Task: estimate the r2SCAN result for Ti₅Zn [P6̄2m].
Answer: mass density 5.07 g/cc

Q: What does r²SCAN+rVV10 give for amorphous Si64Ca36 oxynitride with 44% N (remark: a learned potential made the glass)?
A: The ρ is 2.853 g/cc, the elastic modulus (E) is 109.501 GPa, the mean coordination of the cations is 4.696, the mean bond distance is 2.029 Å and the formation energy is -2.288 eV atom⁻¹.